Compound & Space group & Functional & Largest electro-optic tensor element r$_{ij}$ [pm/V] & Largest product of the cubed refractive index and the Pockels coefficient [pm/V] & Maximum electro-optic figure of merit n³r/ε (ε along the field) [pm/V] \\
\hline
Ge$_3$O$_9$RbTa & P-6c2, hexagonal & r2SCAN & 0.60 & 3.03 & 0.38 \\
HgAsP & R3m & r²SCAN and r²SCAN+rVV10 & 2.53 & 128 & 9.25 \\
GeKNaO$_3$ & Pna2$_1$, orthorhombic & r2SCAN & 1.28 & 5.70 & 0.70 \\
AgBF$_6$Pd & P1, triclinic & r2SCAN & 32.9 & 206 & 31.8 \\
NO$_2$SrTa & Cc, monoclinic & r2SCAN & 69.0 & 1265 & 17.3 \\
LiVO2(TeO3) & P212121 & r2SCAN & 6.82 & 62.0 & 3.68 \\
CsTaB2O6 & Pmn21 & r2SCAN & 1.97 & 11.5 & 1.05 \\
langasite-type Al$_3$NbO$_{14}$Si$_2$Sr$_3$ & - & r2SCAN & 0.70 & 3.74 & 0.36 \\